DFT results

Calculations on the 193Ir Mössbauer effect in Y6Ir2Te3Se (space group #12) with r2SCAN+rVV10 yield an iridium isomer shift referenced to metallic iridium of 3.29 mm/s.

Calculations on the 193Ir Mössbauer effect in HfIrCu4 (space group #216) with DFT-r2SCAN yield an iridium isomer shift referenced to metallic iridium of -0.28 mm/s and a QS(Ir) of 0.00 mm/s.